DFT results

Sc₆SbP₂Se₃ (space group C2/m) by r2SCAN meta-GGA => formation energy -1.70 eV/atom
RbHI₂ (space group I4/mcm) by RPA@r²SCAN => formation energy -0.96 eV/atom
SnSrTe₂ (space group R-3m) by r²SCAN+rVV10 => formation energy -1.10 eV/atom
molybdenum sulfide selenide (MoSeS) (space group P-6m2) by r2SCAN meta-GGA => formation energy -0.85 eV/atom
ordered K₀.₅Na₀.₅InAs (space group Cm), 1 + 1 superlattice by HSE06 hybrid DFT => formation energy -0.46 eV/atom
diiron silicide (Fe₂Si) (space group Pnma) by r2SCAN meta-GGA => formation energy -0.18 eV/atom [measured: Fe2Si (phase not stated): formation enthalpy -77.9 kJ/mol]
YCo2AlC (space group Cmcm) by r2SCAN meta-GGA => formation energy -0.34 eV/atom
AlPtMn₆ (space group Pm-3) by BLYP (remark: doubtful: it includes the strain energy of another functional's geometry) => formation energy 0.05 eV/atom
rock-salt strontium polonide by r²SCAN+rVV10 => formation energy -1.76 eV/atom
La2PtSn (space group Amm2) by r2SCAN meta-GGA => formation energy -1.03 eV/atom
CdCu₂GeTeSe₃ (space group Cm) by r²SCAN+rVV10 => formation energy -0.34 eV/atom
Au₃Fe₄LaO₁₂ (space group Im-3) by r²SCAN+U => formation energy -1.49 eV/atom
ordered In₁.₅Ga₀.₅NAs (space group Cm) by SevenNet-l3i5 (machine-learned potential) => formation energy 0.01 eV/atom
Sn₃AlPd₂ (space group Pn-3m) by r2SCAN meta-GGA => formation energy -0.39 eV/atom
CsRbZn2SbP (space group P3m1), 1 + 1 superlattice by SCAN+rVV10 (remark: doubtful: it includes the strain energy of another functional's geometry) => formation energy -0.41 eV/atom
V₁₇Ti₇O₅₆ (space group P-1) by r²SCAN+U => formation energy -2.58 eV/atom
Ag2ZnSiS4 (space group Pc) by HSE06 hybrid DFT => formation energy -0.62 eV/atom
MnMgCsBr₅ (space group C2/c) by r²SCAN+U+rVV10 => formation energy -1.58 eV/atom
triclinic MoO₃·H₂O by r²SCAN+rVV10 => formation energy -1.64 eV/atom [measured: formation enthalpy -256.9 kcal/mol for H2MoO4 (298 K, white form)]
LiAg₅ (space group Pmmm) by MACE-MPA-0 (machine-learned potential) => formation energy -0.08 eV/atom
Sc₂Ca₂O₅ (space group C2/m) by r2SCAN meta-GGA => formation energy -3.54 eV/atom
NiCrP (space group P-62m) by r2SCAN meta-GGA => formation energy -0.59 eV/atom
Tb₂CBrCl (space group P3m1) by r²SCAN+rVV10 => formation energy -1.71 eV/atom
Sr₆Se₅S (space group C2/m) by r²SCAN+rVV10 => formation energy -2.40 eV/atom